r2SCAN meta-GGA gives CuP3O9 (P2_12_12_1) a ΔE to next VB (same spin) of 0.00 eV and an energy offset to the valence-band maximum of the other spin channel of 0.06 eV. r²SCAN+U predicts that RbCaCeBr6 (P-31c) has a ΔE to next VB (same spin) of 0.00 eV and an energy offset to the valence-band maximum of the other spin channel of 1.51 eV. r²SCAN+U predicts that ZnNi4O5 (C2/m) has a ΔE to next VB (same spin) of 0.11 eV. r2SCAN meta-GGA gives Cs2Ni2PaS4 (C2/m) a ΔE to next VB (same spin) of 0.10 eV. r2SCAN meta-GGA gives BiCuO(AsO4) (P-1) a ΔE to next VB (same spin) of 0.05 eV. r2SCAN meta-GGA predicts that CaN (C2/m) has a ΔE to next VB (same spin) of 0.15 eV. r²SCAN+U+rVV10 predicts that CsMn2PdBr8 (P-1) has a ΔE to next VB (same spin) of 0.07 eV. r²SCAN+rVV10 predicts that Rb3MnSc3S8 (R-3m) has a ΔE to next VB (same spin) of 0.00 eV. r²SCAN+U gives Rb2KVF6 (C2/m) a ΔE to next VB (same spin) of 0.00 eV. r2SCAN meta-GGA predicts that Y3BeCrS7 (P63) has a ΔE to next VB (same spin) of 0.01 eV. r²SCAN+U+rVV10 gives Cs2SrVCl6 (Fm-3m) a ΔE to next VB (same spin) of 0.00 eV. r2SCAN meta-GGA predicts that KNa(O2)3 (P-1) has a ΔE to next VB (same spin) of 0.61 eV. r2SCAN meta-GGA predicts that Ba2ThTcO6 (Fm-3m) has a ΔE to next VB (same spin) of 0.34 eV. r²SCAN+U predicts that BaSr3Mn4O12 (P-6m2) has a ΔE to next VB (same spin) of 0.18 eV. r2SCAN meta-GGA gives CsSrPdF6 (Imma) a ΔE to next VB (same spin) of 0.71 eV. r²SCAN+U predicts that Na6MnF12 (P-1) has a ΔE to next VB (same spin) of 0.16 eV and an energy offset to the valence-band maximum of the other spin channel of 0.10 eV. r²SCAN+U predicts that CrSnTaO6 (P-31c) has a ΔE to next VB (same spin) of 0.00 eV. r²SCAN+U predicts that KCrMo2O8 (P-3m1) has a ΔE to next VB (same spin) of 0.05 eV. r2SCAN meta-GGA gives Li3Sc3USe8 (R-3m) a ΔE to next VB (same spin) of 0.50 eV. r2SCAN meta-GGA gives Li2MnRhO6 (C2) a ΔE to next VB (same spin) of 0.04 eV. r2SCAN meta-GGA predicts that Ga2CrNpO8 (Cmmm) has a ΔE to next VB (same spin) of 0.28 eV. r²SCAN+U gives wolframite-type MnWO4 a ΔE to next VB (same spin) of 0.00 eV. r²SCAN+U predicts that AgUF6 (P4_2/mcm) has a ΔE to next VB (same spin) of 0.01 eV. r²SCAN+U+rVV10 gives W6PCl17 (C2) a ΔE to next VB (same spin) of 0.00 eV. r²SCAN+rVV10 gives Tl3La2CeS6 (C2/m) a ΔE to next VB (same spin) of 1.07 eV and an energy offset to the valence-band maximum of the other spin channel of 1.05 eV. r²SCAN+U+rVV10 predicts that In2Cr3F8 (P-1) has a ΔE to next VB (same spin) of 0.51 eV. r2SCAN meta-GGA predicts that CeZn3As3 (Ama2) has a ΔE to next VB (same spin) of 0.00 eV. r²SCAN+rVV10 predicts that NaPbIn2Br6 (R3) has a ΔE to next VB (same spin) of 1.04 eV. r²SCAN+U predicts that LaCuZnFeO6 (Pc) has a ΔE to next VB (same spin) of 0.00 eV. r2SCAN meta-GGA predicts that La2Mn2O3Se2 (I4/mmm) has a ΔE to next VB (same spin) of 0.58 eV. r2SCAN meta-GGA predicts that Ba2ReO5 (Pnma) has a ΔE to next VB (same spin) of 0.00 eV. r2SCAN meta-GGA gives Li2MnNpO6 (R3) a ΔE to next VB (same spin) of 0.29 eV and an energy offset to the valence-band maximum of the other spin channel of 0.46 eV.